Y₂Pt₂Zn₁₅ [R3̄m] was studied in DFT-r2SCAN, where its ε″ (interband, 0.5 eV) equals 114, its ε″ (interband, 0.75 eV) equals 84, its ε″ (interband, 1 eV) equals 53, its ε″ (interband, 1.25 eV) equals 34, its ε″ (interband, 1.5 eV) equals 24 and its ε″ (interband, 2 eV) equals 15.

Within DFT-r2SCAN, MnSiN₂ (010) [Pna2₁] (top layer N, then MnSi) is found to have a surface formation energy of 2.10 J m-2.

Within r²SCAN with HSE06 band edges, Al on Zr's site in La4Zr3O12 [P1] (site 1a at 0.72 0.41 0.88) is found to have a luminescence band width at 300 K for capture of an electron by the defect with charge 0 of 0.74 eV.

goslarite (ZnSO₄·7H₂O) was studied in r²SCANh, where its C33 equals 36.0 GPa, its C44 equals 11.7 GPa and its C66 equals 19.1 GPa.

Sr₂PdSn₃ [Cm] was studied in DFT-r2SCAN, where its average atomic basin volume of strontium from Bader analysis equals 20.5 Å³, its average atomic basin volume of palladium from Bader analysis equals 27.7 Å³ and its average atomic basin volume of tin from Bader analysis equals 32.5 Å³.

Within DFT-r2SCAN, Ca₆ZrO₈ (210) [Fm3̄m] is found to have a surface formation energy of 1.31 J m-2.

Hf₄AgAu [P4/mmm] was studied in DFT-r2SCAN, where its G equals 61.8 GPa, its elastic modulus (E) equals 160 GPa, its ν equals 0.30, its ρ equals 13.8 g/cm^3, its hydrostatic bulk modulus equals 131 GPa and its universal elastic anisotropy (AU) equals 0.64.

Within DFT-PBEsol, Si5Ge3 [P1] is found to have a softest optical mode frequency at q = 0 (negative if unstable) of 101.7 cm⁻¹.